First-principles data

| Crystal | Symmetry | Functional | Result |
|---|---|---|---|
| HfGeO<sub>4</sub> | P2/c | PBE+U | conventional cell volume (Z = 2) 150.6 Å³ |
| LaRu | P6<sub>3</sub>/mmc | HSE06 | conventional cell volume 101.4 Å³; number of formula units Z 2 |
| CoPt<sub>3</sub>Ti<sub>3</sub>Al | C222 | EAM (force field) | conventional cell volume (16 atoms) 245.6 Å³; volume per atom 15.35 Å³ |
| 3R-WS<sub>2</sub> | - | HSE06+D3(BJ) | conventional cell volume (hexagonal axes, 9 atoms) 149.9 Å³ |
| CsScHf2O6 | Amm2 | r2SCAN | conventional cell volume (20 atoms) 283.2 Å³ |
| Li2ClBr | I-42d | r2SCAN+D3(BJ)-ATM | conventional cell volume 354.2 Å³; number of formula units Z 4 |
| LaVN<sub>2</sub>F<sub>2</sub> | Imma | PBEsol | conventional cell volume (24 atoms) 381.5 Å³ |
| Ta<sub>2</sub>Ni<sub>3</sub>S<sub>8</sub> | Pbam | r2SCAN | conventional cell volume (Z = 2) 491.7 Å³ |
| CaBi<sub>2</sub>O<sub>6</sub> | P-31m | PBEsol+D3(BJ) | conventional cell volume 132.2 Å³; number of atoms in the cell 9; volume per atom 14.69 Å³ |
| Ta<sub>8</sub>MnMo | P-1 | r2SCAN | conventional cell volume (10 atoms) 170.4 Å³; volume per atom 17.04 Å³ |
| fluorite-type CoSi<sub>2</sub> | Fm-3m | rev-vdW-DF2 | conventional cell volume 152.9 Å³; number of atoms in the cell 12; volume per atom 12.74 Å³ |
| Sb<sub>4</sub>S<sub>3</sub>SeTe<sub>2</sub> | R3m | LDA | conventional cell volume (hexagonal axes) 774.7 Å³; number of formula units Z 3 |